Simulation summary

At the r2SCAN+rVV10 level, the 121Sb Mössbauer spectrum of BaGaSbS4 (space group P2_1/m) shows an isomer shift against InSb (Sb) of -5.30 mm/s, a quadrupole coupling (Sb) of 9.78 mm/s, a field gradient Vzz (Sb) of -22.3 ×10²¹ V/m² and a field gradient's asymmetry (Sb) of 0.31.
At the r2SCAN+rVV10 level, the (11-23) surface of Ca2PtInGaAs3 (space group P-6m2) shows a work function of 4.17 eV.
According to r2SCAN, IrCuGe4 (space group I4/mcm) has a nearest neighbours (Ge–Ge) of 2.55 Å and a nearest neighbours (Ir–Cu) of 2.58 Å.
At the r2SCAN+rVV10 level, tetragonal BaTiO3(110) with an orthorhombic ScSi(010) overlayer shows a shortest distance across of 1.96 Å and an interface dipole of -0.93 eV.
According to r2SCAN, Y4Si3 (space group I-43d) has a nearest neighbours (Y–Si) of 2.88 Å.
At the r2SCAN level, the (001) surface of TaCo4Ga3 (space group I4/mmm) (ending in half a plane of Ga over 2 Co) shows a moment within spheres of topmost atoms (Co) of 0.84 μB.
According to HSE06, α-Bi2Mo3O12 has an electronic permittivity of 4.75, a refractive index of 2.18, a birefringence of 0.130, a reflectance below the gap of 0.137 and an electronic polarisability of 31.8 Å³ per formula unit.
According to r2SCAN, Cu2RhS4 (space group Imma) has a volume of 16.7 Å³/atom.